Computed values

With DFT-r2SCAN, we obtain for ordered In₀.₇₅Al₀.₂₅N [Cm, monoclinic] a cell volume of 226.7 Å³, a number of atoms in the cell of 16 and a volume per atom of 14.17 Å³. With r2SCAN+D3(BJ), we obtain for Hf3Zr2S6Se4 [P3m1] a cell volume of 354.5 Å³, a number of atoms in the cell of 15 and a volume per atom of 23.64 Å³. Calculations on YPb₂Ge₂ [P3̄m1, trigonal] with PET-MAD-S 1.6 (machine-learned potential) yield a cell volume of 142.9 Å³ and a number of formula units Z of 1. Calculations on RuCoNi₂Si₈ [P2/m, monoclinic] with DFT (LDA) yield a cell volume of 155.9 Å³ and a number of atoms in the cell of 12.